Crystal & Space group & Method & Magnetic moment [μB/formula unit] \\
\hline
NaAlH$_{4}$ & I$\bar{4}$ & r2SCAN meta-GGA & 0.00 \\
Cu$_{2}$TiTe$_{4}$ & P$\bar{3}$m1 & r²SCAN+D4 & 0.00 \\
tetragonal SiS2 & I-42d & vdW-DF-cx & 0.00 \\
Bi$_{2}$In$_{3}$S$_{7}$ & Cmc2$_{1}$ & r²SCAN+rVV10 & 0.00 \\